Task: estimate the DFT-r2SCAN result for LiCePu2S4 in P2/m.
Answer: average QTAIM atomic volume of Li 4.1 Å3, average QTAIM atomic volume of Ce 20.4 Å3, average QTAIM atomic volume of Pu 21.2 Å3 and average QTAIM atomic volume of S 28.7 Å3